With DFT-PBE, we obtain for Pd2Sn in P-62m, hexagonal a cell volume V of 157.5 Å³, a number of atoms in the cell of 9 and a volume per atom of 17.50 Å³.

Calculations on Sr2SCl2 in P-3m1, trigonal with r2SCAN+D3(BJ) (remark: doubtful: it relaxed to a cell whose proportions differ from the given one's by over 8%) yield a cell volume V (5 atoms) of 141.7 Å³ and a volume per atom of 28.34 Å³.

Calculations on Ti4W2CN in P-3m1, trigonal with DFT (r2SCAN) yield a cell volume V of 106.6 Å³ and a number of formula units Z of 1.

Calculations on AgIn in Pm-3m, cubic with PBEsol+D3(BJ) yield a cell volume V (Z = 1) of 37.61 Å³.